Computed values

Within r2SCAN, MgTiF6 in R-3 is found to have a root-mean-square displacement of Mg along one axis at 298 K of 0.085 Å, a root-mean-square displacement of Ti along one axis at 298 K of 0.077 Å and a root-mean-square displacement of F along one axis at 298 K of 0.119 Å.

Ca<sub>4</sub>As<sub>2</sub>Se in Fd-3m, #227 was studied in r2SCAN+rVV10, where its root-mean-square displacement of Ca along one axis at 298 K equals 0.121 Å, its root-mean-square displacement of As along one axis at 298 K equals 0.118 Å and its root-mean-square displacement of Se along one axis at 298 K equals 0.127 Å.